{"compound": "C18H20B2F6MnN12Sb", "space_group": "P-1", "method": "r2SCAN+rVV10", "electric field gradient (EFG) Vzz at manganese nuclei [×10²¹ V/m²]": -13.4, "Mn-site field-gradient asymmetry parameter": 0.09, "absolute value of the nuclear quadrupole coupling constant of manganese [MHz]": 107, "highest Mn NQR frequency [MHz]": 31.9, "electric field gradient (EFG) Vzz at antimony nuclei [×10²¹ V/m²]": 0.44, "Sb-site field-gradient asymmetry parameter": 0.93}
{"compound": "CrSbSe", "space_group": "#14", "method": "r2SCAN shifted to the HSE06 gap", "calculated onset–gap separation (E_onset − E_gap) [eV]": 0.35, "threshold energy for direct absorption of 10 per micrometer [eV]": 1.57, "589 nm absorption coefficient due to k-conserving transitions [per μm]": 37, "ideal solar cell efficiency η (thickness L = 0.5 μm, direct absorption) [%]": 16.2}
{"compound": "LaMgGa", "space_group": "#189", "system": "conduction-band electrons", "method": "HSE06 with spin–orbit coupling", "thermopower S with 1e+18 carriers/cm³ at 300 K [μV/K]": -14, "thermopower S with 1e+19 carriers/cm³ at 300 K [μV/K]": -15, "thermopower S with 1e+20 carriers/cm³ at 300 K [μV/K]": -25, "thermopower S with 1e+21 carriers/cm³ at 300 K [μV/K]": -36}
{"compound": "YScZn6", "space_group": "#123", "method": "r2SCAN", "single-crystal elastic constant C11 [GPa]": 141, "single-crystal elastic constant C12 [GPa]": 44.0, "single-crystal elastic constant C13 [GPa]": 65.0, "single-crystal elastic constant C33 [GPa]": 123, "single-crystal elastic constant C44 [GPa]": 46.1, "single-crystal elastic constant C66 [GPa]": 26.5}
{"compound": "C10H14MnN4O8", "space_group": "#2", "method": "r2SCAN+rVV10 shifted to the HSE06 gap", "calculated onset–gap separation (E_onset − E_gap) [eV]": 0.14, "threshold energy for direct absorption of 10 per micrometer [eV]": 5.92, "589 nm absorption coefficient due to k-conserving transitions [per μm]": 0.00, "ideal solar cell efficiency η (thickness L = 0.5 μm, direct absorption) [%]": 4.6}
{"compound": "HfZrTiMnAl3", "space_group": "#156", "method": "r2SCAN", "remark": "doubtful", "V/N [Å³ per atom]": 17.5}
{"compound": "ordered Ba0.5Sr0.5MnO3", "space_group": "#194", "method": "r2SCAN+U", "energy above the ground-state hull [meV/atom]": 2, "ρ_calc [g cm⁻³]": 5.86}
{"compound": "Ti4FeCo3", "space_group": "#123", "method": "PBEsol", "formation energy per atom [eV per atom]": -0.43}